Simulation summary

According to r2SCAN+SOC, KAgSe (P4/nmm) (remark: The undoped crystal's own electrons and holes change the coefficient by 10 μV/K or more up to 10¹⁸ per cm³ at 900 K, and the second set's often at heavier doping and lower temperature too. Those values hang on the gap, and on giving electrons and holes the same relaxation time. r2SCAN usually makes a gap too narrow. HSE06 gives these bands a gap of 1.34 eV) has an intrinsic charge-carrier density (ni, 600 K) of 5.6e+15 per cm³ and an intrinsic charge-carrier density (ni, 900 K) of 2e+17 per cm³. At the r2SCAN+SOC level, BiS₂ (C2/m) (remark: The undoped crystal's own electrons and holes change the coefficient by 10 μV/K or more up to 10¹⁸ per cm³ at 900 K, and the second set's often at heavier doping and lower temperature too. Those values hang on the gap, and on giving electrons and holes the same relaxation time. r2SCAN usually makes a gap too narrow. HSE06 gives these bands a gap of 1.23 eV) shows an intrinsic charge-carrier density (ni, 600 K) of 9.6e+15 per cm³ and an intrinsic charge-carrier density (ni, 900 K) of 5.1e+17 per cm³. According to r2SCAN+SOC, Ru2SeS3 (P21) (remark: The undoped crystal's own electrons and holes change the coefficient by 10 μV/K or more up to 10¹⁸ per cm³ at 600 K and up to 10²⁰ at 900 K, and the second set's often at heavier doping and lower temperature too. Those values, of which some even have their sign reversed, hang on the gap, and on giving electrons and holes the same relaxation time. r2SCAN usually makes a gap too narrow. HSE06 gives these bands a gap of 1.45 eV) has an intrinsic charge-carrier density (ni, 600 K) of 1.9e+17 per cm³ and an intrinsic charge-carrier density (ni, 900 K) of 3.6e+18 per cm³. According to HSE06+SOC, Cd₂HgSe₂S (Cmc2₁) has an intrinsic charge-carrier density (ni, 600 K) of 2.9e+14 per cm³ and an intrinsic charge-carrier density (ni, 900 K) of 2.2e+16 per cm³. At the HSE06+SOC level, InAsS₃ (Cmc2₁) shows an intrinsic charge-carrier density (ni, 900 K) of 1.2e+16 per cm³. At the r2SCAN+SOC level, ZnInGaSe4 (I-4) shows an intrinsic charge-carrier density (ni, 900 K) of 1.2e+15 per cm³. According to r2SCAN+SOC, MgBa₃Ge₂ (Ibam) (remark: The undoped crystal's own electrons and holes change the coefficient by 10 μV/K or more up to 10¹⁹ per cm³ at 600 K and up to 10²⁰ at 900 K, and the second set's often at heavier doping and lower temperature too. Those values, of which some even have their sign reversed, hang on the gap, and on giving electrons and holes the same relaxation time. r2SCAN usually makes a gap too narrow. HSE06 gives these bands a gap of 0.46 eV) has an intrinsic charge-carrier density (ni, 300 K) of 5.4e+16 per cm³, an intrinsic charge-carrier density (ni, 600 K) of 3.7e+18 per cm³ and an intrinsic charge-carrier density (ni, 900 K) of 2.3e+19 per cm³. At the r2SCAN+SOC level, AlGaAg₂O₄ (P3̄m1) shows an intrinsic charge-carrier density (ni, 900 K) of 2.7e+16 per cm³.